Computed values

rhombohedral LaFAt<sub>2</sub> (#160) was studied in r2SCAN+D3(BJ), where its unit cell volume (hexagonal axes, Z = 3) equals 396.2 Å³.
monoclinic LiCuBi<sub>2</sub>Se<sub>4</sub> (#10) was studied in PET-OMat-S (machine-learned potential), where its unit-cell volume (8 atoms) equals 187.4 Å³.
tetragonal AgGaAl<sub>2</sub> (#123) was studied in DFT (r2SCAN), where its unit cell volume (Z = 1) equals 66.40 Å³ and its volume per atom equals 16.60 Å³.
tetragonal CsAu<sub>2</sub>P (#141) was studied in MACE-MPA-0 (machine-learned potential), where its cell volume V (Z = 4) equals 595.0 Å³ and its volume per atom equals 37.19 Å³.
cubic CsPbCl<sub>3</sub> (#221) was studied in DFT (r2SCAN), where its unit cell volume (Z = 1) equals 182.6 Å³.
hexagonal Ti<sub>7</sub>B<sub>10</sub>N<sub>2</sub> (#187) was studied in DFT (r2SCAN), where its unit cell volume (19 atoms) equals 165.9 Å³.
tetragonal LiAgGa<sub>2</sub>S<sub>4</sub> (#82) was studied in DFT (PBEsol), where its volume of the conventional unit cell (Z = 2) equals 325.2 Å³.
Within DFT (r2SCAN), cubic SrTl (#221) (remark: doubtful) is found to have a cell volume V of 67.36 Å³ and a number of formula units Z of 1.
ZrI3 (Pmmn) was studied in B3LYP (remark: it relaxed far from the starting structure), where its conventional cell volume equals 1783 Å³ and its number of atoms in the cell equals 16.
cubic KTaO<sub>3</sub> (#221) was studied in DFT (PBEsol), where its volume of the unit cell (Z = 1) equals 63.37 Å³.
rhombohedral B<sub>2</sub>NSb (#160) was studied in DFT (PBE), where its unit cell volume (hexagonal axes, Z = 3) equals 149.6 Å³.
hexagonal Ti<sub>4</sub>Ir<sub>3</sub> (#176) was studied in DFT (r2SCAN), where its unit cell volume (14 atoms) equals 217.0 Å³ and its volume per atom equals 15.50 Å³.